Computed values

## rhombohedral InAl3O6 (R3, #146)
SevenNet-0 (machine-learned potential) results
cell volume (hexagonal axes): 291.3 Å³
number of formula units Z: 3

## LiBSe2 (P3m1)
DFT (LDA) results
conventional cell volume: 68.76 Å³
number of atoms in the cell: 4
volume per atom: 17.19 Å³

## orthorhombic TlHBr (Immm, #71)
GAM results
conventional cell volume: 399.7 Å³
number of atoms in the cell: 12

## MoSTe (F-43m)
CHGNet 0.3.0 (machine-learned potential) results
cell volume V (Z = 16): 1075 Å³
volume per atom: 22.40 Å³